Simulation summary

BaAgGa3 (#42)
functional: DFT-HSE06
DOS within ~0.4 eV of EF: 0.362 states/eV per atom

Ba2La2Ag2SeS5 (#8)
functional: DFT-PBEsol
remark: without LO-TO splitting
ω_max(Γ): 299 cm^-1